A Tl substitutional on Pb in CsPbAsO4 (P2_1/m, No. 11) (under the most favorable growth conditions for the defect) was studied in r²SCAN with HSE06 band edges, where its midgap formation energy equals 0.15 eV. A Br-on-N antisite in ThNBr (P4/nmm, No. 129) (under the most favorable growth conditions for the defect) was studied in r²SCAN+rVV10 with HSE06 band edges (remark: further charges may be stable), where its midgap formation energy equals 1.54 eV. A vacant Cu site in CuAlTeS (Cc, No. 9) (under the most favorable growth conditions for the defect) was studied in r²SCAN with HSE06 band edges, where its midgap formation energy equals -0.32 eV. Within r²SCAN+rVV10 with HSE06 band edges, a Sn substitutional on Sb in ScSbSe3 (R3m, No. 160) (under the most favorable growth conditions for the defect) is found to have a midgap formation energy of -0.40 eV. Within r²SCAN with HSE06 band edges, Cu on Be's site in BeTe (F-43m) (in the growth that favours it most) is found to have a midgap formation energy of -0.10 eV. Within r²SCAN+rVV10 with HSE06 band edges, the H interstitial in Sr2GaSiP (P2_1/m, No. 11) (under the most favorable growth conditions for the defect) is found to have a midgap formation energy of 0.89 eV. An In substitutional on Cd in CdZn3O4 (Pmn2_1, No. 31) (under the most favorable growth conditions for the defect) was studied in r²SCAN with HSE06 band edges (remark: further charges may be stable), where its midgap formation energy equals -0.93 eV. S vacancy in RbSbS2 (P-1) (site 2i at 0.33 0.98 0.37, in the growth that favours it most) was studied in r²SCAN+rVV10 with HSE06 band edges (remark: further charges may be stable), where its midgap formation energy equals 0.89 eV.